Simulation summary

DFT-LDA gives LaReIn5 (space group P4/mmm) a cell volume V of 162.9 Å³ and a number of formula units Z of 1.
SevenNet-0 (machine-learned potential) predicts that Cs₄SrCaMg₂Bi₄ (space group C2) (remark: doubtful: it relaxed to a cell whose proportions differ from the given one's by over 8%) has a cell volume V of 1071 Å³, a number of formula units Z of 2 and a volume per atom of 44.61 Å³.
PET-OMAD-S (machine-learned potential) gives BaLa3 (space group P4/mmm) (remark: doubtful: it relaxed to a cell whose proportions differ from the given one's by over 8%) a cell volume V (Z = 1) of 154.2 Å³ and a volume per atom of 38.55 Å³.
HSE gives MoRu₇ intermetallic (space group P-6m2) a cell volume V of 107.7 Å³ and a number of atoms in the cell of 8.
AM05 gives K₂B₄O₇ (space group P-1) a cell volume V of 637.0 Å³ and a number of atoms in the cell of 52.
MACE-MPA-0 (machine-learned potential) gives rhodium niobium oxide (RhNbO₄) (space group P2/c) a cell volume V (12 atoms) of 139.3 Å³.
r2SCAN+U predicts that Sr₅Ca₃Mn₇FeO₂₄ (space group Cm) has a cell volume V (80 atoms) of 865.6 Å³.
r2SCAN+rVV10 predicts that rocksalt PbSe (space group Fm-3m) has a cell volume V (Z = 4) of 230.7 Å³.
rVV10 gives 3R-TaS₂ a cell volume V (hexagonal axes, 9 atoms) of 180.0 Å³.
HSE predicts that hafnium zirconium gallium oxide (HfZr₅Ga₂O₂) (space group Amm2) has a cell volume V (20 atoms) of 334.6 Å³.
r²SCAN gives HfZr6Zn (space group Pm-3) a cell volume V of 175.0 Å³ and a number of formula units Z of 1.
r²SCAN predicts that Ti₂Ru₅SiB₂ (space group P4/mbm) has a cell volume V (20 atoms) of 243.8 Å³ and a volume per atom of 12.19 Å³.